{"formula": "Mo2 O13 P3", "sg": "P21/c", "xc": "r2SCAN+U", "effective density of valence states at 300 K [per cm³]": 3.8e+20, "distance to the next valence band of its spin [eV]": 0.00, "distance to the valence top of the other spin [eV]": 1.50}
{"formula": "BaNpNbO6", "sg": "P-31c", "xc": "r2SCAN meta-GGA", "effective density of valence states at 300 K [per cm³]": 2.3e+20, "distance to the next valence band of its spin [eV]": 0.00, "distance to the valence top of the other spin [eV]": 2.00}
{"formula": "Ac3CmZr4O14", "sg": "R-3m", "xc": "r2SCAN meta-GGA", "effective density of valence states at 300 K [per cm³]": 7.8e+20, "distance to the next valence band of its spin [eV]": 0.33, "distance to the valence top of the other spin [eV]": 0.71}
{"formula": "Pa1 Pm2 Rb2 S6", "sg": "C2/m", "xc": "r2SCAN+rVV10", "effective density of valence states at 300 K [per cm³]": 6.7e+20, "distance to the next valence band of its spin [eV]": 2.23, "distance to the valence top of the other spin [eV]": 2.29}
{"formula": "K1 O12 Pu3 Rb2", "sg": "R-3m", "xc": "r2SCAN meta-GGA", "effective density of valence states at 300 K [per cm³]": 1.4e+20, "distance to the next valence band of its spin [eV]": 0.12, "distance to the valence top of the other spin [eV]": 0.08}
{"formula": "Na2 Np1 O4 Sr1", "sg": "P2/m", "xc": "r2SCAN meta-GGA", "effective density of valence states at 300 K [per cm³]": 4e+20, "distance to the next valence band of its spin [eV]": 0.09, "distance to the valence top of the other spin [eV]": 2.27}
{"formula": "Np2 Rb3 Se6 Y1", "sg": "C2/m", "xc": "r2SCAN+rVV10", "effective density of valence states at 300 K [per cm³]": 3e+19, "distance to the next valence band of its spin [eV]": 0.08, "distance to the valence top of the other spin [eV]": 1.59}
{"formula": "Br8 Cs1 Pa2", "sg": "P-1", "xc": "r2SCAN+rVV10", "effective density of valence states at 300 K [per cm³]": 7.4e+20, "distance to the next valence band of its spin [eV]": 0.11, "distance to the valence top of the other spin [eV]": 2.42}